At the r2SCAN+rVV10 level, Rh(111) on In2O3(110) (bixbyite structure) (remark: this method failed a lab check: a work of adhesion's change between two substrates) shows an interfacial cleavage energy of 1.87 J m-2, a work of adhesion W<sub>ad</sub> (at most 2γ_metal) of 1.87 J m-2 and a contact angle of 107 deg.

According to DFT (r2SCAN), TaAgAu2 (P4/mmm) has a mean Bader charge on tantalum atoms of 1.20 e, a mean Bader charge on silver atoms of 0.12 e and a mean Bader charge on gold atoms of -0.66 e.

At the r2SCAN+rVV10 level, Cmmm BiTi8O7(010) on Pna21 ZnCl2(100) (remark: this method failed a lab check: work of separation) shows a work of separation (WoS) of 0.998 J m-2.

According to hybrid DFT (HSE06), Ag<sub>3</sub>NbCl<sub>2</sub>F<sub>6</sub> (#12) has a calculated E<sub>g</sub>^dir of 3.56 eV and a calculated E<sub>g</sub>^SOC of 3.42 eV.

According to r2SCAN+U, MnHf(AsO<sub>4</sub>)<sub>2</sub> (#119) has a first moment of the normalized manganese partial phonon density of states of 190 cm-1, a first moment of the normalized hafnium partial phonon density of states of 157 cm-1, a first moment of the normalized arsenic partial phonon density of states of 341 cm-1 and a first moment of the normalized oxygen partial phonon density of states of 467 cm-1.

At the DFT (r2SCAN) level, SrYAu<sub>2</sub>Ge<sub>2</sub> (#164) shows a Drude plasma energy ħΩ_p of 3.40 eV, a Fermi-surface rms average of v<sub>F</sub> of 3.75 ×10⁵ m/s, a ρλ of 21.7 ×10⁻¹⁶ Ω m², a ħω_p,min of 1.51 eV, a maximum plasma frequency of 4.03 eV and a resistivity–mean free path product along the best axis of 17.0 ×10⁻¹⁶ Ω m².

At the DFT (r2SCAN) level, Sr<sub>4</sub>OsN<sub>4</sub> (#2) shows a magnetic moment per atom of 0.00 μB per atom.

According to r2SCANh, La<sub>2</sub>SnO<sub>5</sub> (#62) has a calculated E<sub>g</sub>^dir of 4.41 eV, a calculated E<sub>g</sub>^SOC of 4.39 eV, a ρ of 6.44 g/cm^3 and a decomposition energy ΔE<sub>d</sub> (compound minus competing phases) of 56 meV per atom.

At the r2SCAN+rVV10 with HSE06 band edges level, a missing cadmium atom in CdZn<sub>4</sub>Te<sub>4</sub>S (#44) (remark: further charges may be stable) shows an unpaired-electron count n<sub>unp</sub> at a net charge of -1 of 1 and an unpaired-electron count n<sub>unp</sub> at a net charge of -2 of 0.00.

According to DFT (r2SCAN), EuIrAgH6 (F-43m) has a 4d orbital population per Ag atom (occupied states) of 9.9, a band center ε_4d − E<sub>VBM</sub> of occupied Ag states of -4.92 eV, a 1s orbital population per H atom (occupied states) of 1.1 and a band center ε_1s − E<sub>VBM</sub> of occupied H states of -6.01 eV.

According to hybrid DFT (HSE06), Zn<sub>i</sub> diffusion in bulk 2H-MoS<sub>2</sub> (q=0) (remark: this method missed its lab check) has an E<sub>m</sub> in the (0 0 1) plane of 0.94 eV.

At the hybrid DFT (HSE06) level, La6Sn2TeSe3 (C2/m) shows a calculated E<sub>g</sub>^SOC of 0.00 eV.

At the DFT (r2SCAN) level, Ca<sub>3</sub>Ru (#62) shows a ρ of 3.20 g/cm^3, a decomposition energy ΔE<sub>d</sub> (compound minus competing phases) of 112 meV per atom, an atomisation energy per atom of 3.02 eV per atom and an electronic density of states at the Fermi level N(E<sub>F</sub>) of 0.58 per eV per atom.

According to DFT (r2SCAN), CrRh9Ir2 (P4/mmm) has an average Bader volume of Cr of 9.7 Å^3, an average Bader volume of Rh of 13.9 Å^3 and an average Bader volume of Ir of 15.3 Å^3.

At the DFT (r2SCAN) level, YIrGe (#189) shows a volume-normalized absorption cross section of a small nanosphere in water (400–700 nm) of 16 μm²/μm³ and a volume-normalized absorption cross section of a small nanosphere in water (700–1350 nm) of 4.5 μm²/μm³.

According to DFT-PBEsol, WGaBiO6 (P312) (remark: doubtful: two programs disagree under PBEsol) has a lowest optical-branch frequency at the BZ center (negative for an imaginary mode) of -58.25 cm-1.

At the DFT (r2SCAN) level, Fe<sub>3</sub>Ag<sub>5</sub>CoNi (#6) shows a magnetic moment per atom of 1.15 μB per atom.

According to r2SCAN+rVV10, Cd(CH4N2S)2(SCN)2 (P-1) has an average Bader volume of Cd of 16.0 Å^3, an average Bader volume of C of 8.7 Å^3, an average Bader volume of N of 16.5 Å^3, an average Bader volume of H of 3.0 Å^3 and an average Bader volume of S of 28.4 Å^3.

At the DFT (r2SCAN) level, NaRuO<sub>3</sub> (#148) shows a magnetic moment per atom of 0.00 μB per atom.

At the DFT (r2SCAN) level, SrCu<sub>2</sub>In (#166) shows a calculated VBM–CBM gap of 0.00 eV.

At the hybrid DFT (HSE06) level, electrons as charge carriers in HoIrSi<sub>3</sub> (#107) shows a Seebeck coefficient S at T = 300 K and doping concentration 1e+18 cm⁻³ of 2 μV/K, a Seebeck coefficient S at T = 300 K and doping concentration 1e+19 cm⁻³ of 2 μV/K, a Seebeck coefficient S at T = 300 K and doping concentration 1e+20 cm⁻³ of 2 μV/K and a Seebeck coefficient S at T = 300 K and doping concentration 1e+21 cm⁻³ of 2 μV/K.

At the DFT (r2SCAN) level, NaLi<sub>2</sub>CuF<sub>6</sub> (#146) shows a hole effective mass in the ab plane of 28 mₑ.

According to DFT (r2SCAN), SrLaMg4Pt2 (Amm2) has an average Bader volume of Sr of 20.7 Å^3, an average Bader volume of La of 27.2 Å^3, an average Bader volume of Mg of 13.0 Å^3 and an average Bader volume of Pt of 45.9 Å^3.

At the r2SCAN+rVV10 level, Ba<sub>6</sub>As<sub>2</sub>P (#14) shows an average volume per atom of 43.7 Å^3/atom.

According to DFT-PBEsol, Li<sub>2</sub>Sc<sub>2</sub>SiS<sub>6</sub> (#9) (remark: without LO-TO splitting) has a highest Γ-point phonon frequency of 554 cm-1.

At the r2SCAN+U level, BaYCoMnO<sub>5</sub> (#8) shows a logarithmic volume derivative of the magnetic moment of 0.26 and a bulk modulus B of 134 GPa.

According to DFT (r2SCAN), Ba<sub>2</sub>V<sub>4</sub>Te<sub>3</sub>O<sub>18</sub> (#15) has an effective mass of electrons of 13.00 mₑ.

At the hybrid DFT (HSE06) level, Sr3PdAl3Ge2 (P-62m) shows a K<sub>0</sub> of 57 GPa.

At the r2SCAN+rVV10 level, C<sub>22</sub>H<sub>19</sub>NOSe (#1) shows a size of the N NMR quadrupolar coupling C<sub>Q</sub> of 2.87 MHz, a highest zero-field quadrupole resonance frequency of the N nuclei of 2.20 MHz, a principal component of the electric field gradient at the selenium site of 45.9 ×10²¹ V/m² and an asymmetry parameter of the electric field gradient at Se of 0.70.

According to DFT (r2SCAN), MnFeCuGe2 (Pmma) has a 4s orbital population per Ge atom (occupied states) of 1.5, a mean energy of the filled germanium 4s states measured from the Fermi level of -9.35 eV, a 4p orbital population per Ge atom (occupied states) of 3.1 and a mean energy of the filled germanium 4p states measured from the Fermi level of -3.89 eV.

At the DFT (r2SCAN) level, NbVCo (Amm2) shows a density of states at the Fermi level of 0.86 per eV per atom.

At the DFT (r2SCAN) level, tetragonal W<sub>5</sub>Si<sub>3</sub> ((110) plane strained biaxially by +1.6%, remaining dimensions unchanged) (remark: doubtful) shows an energy difference ΔE with respect to the unstrained lattice of 14.60 meV per atom.